Calculated properties

DFT (r2SCAN) gives La₃CuO [Cmcm, No. 63] a conventional cell volume (20 atoms) of 487.2 Å³. DFT (r2SCAN) predicts that Rh₂TaIn [I4/mmm, No. 139] has a conventional cell volume (Z = 2) of 127.7 Å³. r2SCAN+SOC predicts that TiMoInC [P6̄m2, No. 187] has a conventional cell volume (8 atoms) of 117.2 Å³. DFT (PBEsol) gives Ni₃Ga [I4/mmm, No. 139] a conventional cell volume of 87.89 Å³ and a number of formula units Z of 2. PBE+D3(BJ) gives HfPt2Se6 [P-3m1] a conventional cell volume (Z = 1) of 193.7 Å³. DFT (PBEsol) gives D022 MoAl₃ a conventional cell volume (Z = 2) of 118.9 Å³. PET-OMAD-S+D3(BJ) (machine-learned potential) gives HgBr2 [P42/nmc] a conventional cell volume of 182.0 Å³, a number of atoms in the cell of 6 and a volume per atom of 30.33 Å³. DFT (r2SCAN) gives TiRuTeO₇ [P2₁/c, No. 14] a conventional cell volume of 436.8 Å³, a number of atoms in the cell of 40 and a volume per atom of 10.92 Å³. r2SCAN+rVV10 gives RhAuSn2 [P-3m1] a conventional cell volume (4 atoms) of 81.47 Å³. PET-MAD-S 1.6 (machine-learned potential) gives Bi₂InGaO₆ [P6̄m2, No. 187] a conventional cell volume of 143.2 Å³, a number of formula units Z of 1 and a volume per atom of 14.32 Å³. DFT (r2SCAN) gives Ti₆Sc₂O [P3̄m1, No. 164] a conventional cell volume of 153.3 Å³ and a number of formula units Z of 1. MACE-MPA-0 (machine-learned potential) predicts that ScAu₄ [I4/m, No. 87] has a conventional cell volume (10 atoms) of 182.3 Å³. PET-MAD-S 1.6 (machine-learned potential) gives NaLuO₂ [R3̄m, No. 166] a conventional cell volume (hexagonal axes, 12 atoms) of 155.4 Å³. r2SCAN+SOC predicts that Pd₇Au [Fm3̄m, No. 225] has a conventional cell volume of 487.0 Å³ and a number of formula units Z of 4. DFT (LDA) predicts that hexagonal Na₃Sb has a conventional cell volume (8 atoms) of 219.3 Å³ and a volume per atom of 27.41 Å³. DFT (PBEsol) predicts that Mg₂AgF₅ [Cmcm, No. 63] has a conventional cell volume of 399.1 Å³ and a number of atoms in the cell of 32.